Simulation summary

Compound  Symmetry  System  Functional  Calculated band gap [eV]  experimental value
Pd5Te(110)  #12  9.2 Å slab  HSE06  0.00  bulk Pd5Te (phase not stated): band gap = 0 eV (a metal, no gap)
Al2GaP2As  #156  pressure: 0.5 GPa  GW (G₀W₀@HSE06)  2.25  -
C22H24CuN4O4  #2  -  HSE06  3.92  -
Pb2STe  P4/mmm  -  r²SCAN+rVV10  0.28  -